Task: estimate the r2SCAN meta-GGA result for a (100)-oriented surface of SrSnS2 (space group #31) (4.1 Å film).
Answer: calculated minimum vertical band gap 2.321 eV

Q: What does r2SCAN meta-GGA give for gamma-Si3N4 (space group Fd-3m)?
A: The m*_DOS (electrons) is 0.83 m_0, the effective DOS Nc (T = 300 K) is 1.9e+19 cm⁻³, the energy of the next conduction band above the lowest one is 0.00 eV, the mh is 0.88 m_0, the DOS effective mass m*_DOS (holes) is 7.1 m_0 and the VB effective density of states at 300 K is 4.8e+20 cm⁻³.